We ran r2SCAN+rVV10 on Rb3Au3As2 (space group #166) and found that its mean electron mass is 0.34 m_e.
We ran DFT-PBEsol on LiAgAlInS4 (space group I-4) (+0.75% shear strain between [001] and [100]) and found that its mean electron mass is 0.26 m_e.
When Rb2MnF5Br (space group #107) is calculated with r2SCAN+rVV10, the mean electron mass is 1.20 m_e.
When Mg2GaSbN4 (space group Pmc21) is calculated with DFT-PBEsol, the mean electron mass is 0.14 m_e.
When SrCa2PbSe4 (space group #10) is calculated with r2SCAN+rVV10, the mean electron mass is 0.41 m_e.
We ran DFT (r2SCAN) on Ra2CeAg5S6 (space group #12) and found that its mean electron mass is 1.50 m_e.
When La3AgGeTe7 (space group #173) is calculated with r2SCAN+rVV10, the mean electron mass is 0.40 m_e.
When C18H10S4 (space group P-1) is calculated with SCC-DFTB+LJ (tight binding), the mean electron mass is 2.84 m_e.
We ran AM05 on Sr4SbPBr2 (space group #11) and found that its mean electron mass is 0.24 m_e.
When Tl2Hg(SeO3)2 (space group R-3m) is calculated with DFT (r2SCAN), the mean electron mass is 0.76 m_e.
We ran r2SCAN+rVV10 on Li4PmHo3Te8 (space group #166) and found that its mean electron mass is 0.42 m_e.
We ran r2SCAN+rVV10 on PtN2Se2 (space group #12) and found that its mean electron mass is 0.64 m_e.